We ran r2SCAN meta-GGA on PuPt2GeH in Cmcm and found that its quadrupole coupling size (H) is 0.067 MHz and its highest NQR line (H) is 0.051 MHz. We ran r2SCAN with HSE06 band edges on the Al_{Mg} defect in Cu2MgTiS4 in I-42m (remark: further charges may be stable) and found that its zero phonon line (hole capture at charge 0) is 1.61 eV, its relaxation energy (hole capture at charge 0) is 0.07 eV, its emission peak if radiative (hole capture at charge 0) is 1.54 eV and its emission width at 300 K (hole capture at charge 0) is 0.14 eV. When C3H6KO7P(101) surface in P212121 (top layer H (out of KH), then H (out of HC), HO2 (out of KHO3), KO (out of KHO3), O, C (out of HC), P, C, H, K (out of KH) and H, from the bulk band edges) is calculated with HSE06 hybrid DFT, the surface ionization energy is 6.60 eV. We ran r2SCAN meta-GGA on PbHg2SeTe2 in Cm and found that its mean electron mass is 0.19 electron masses.